Computed values

Formula & Symmetry & Case & Functional & Result \\
\hline
Ca4Ba3H12BrCl(11-20) slab & #174 & - & r²SCAN & surface energy 0.43 J/m² \\
tritin tetraoxide & #14 & temperature: 300 K & r2SCAN+rVV10 & cubic forces at classical thermal displacements percent of harmonic 16; four phonon percent of heat carrying phonons scattering 5; tunnelling percent of conductivity 2 \\
RuTa3 & #123 & partner: MgO(001), face: (0 0 1) & r²SCAN & work of adhesion to MgO(001) by r2SCAN 0.67 J/m² \\
MnC4H4O4·4H2O & #2 & - & r2SCAN+U+rVV10 & energy above hull 51 meV/atom; density 1.98 g/cm³ \\